First-principles data

- pentanickel tetraphosphide (space group P6₃mc, #186): r²SCAN electronic DOS at the Fermi energy 0.32 per eV per atom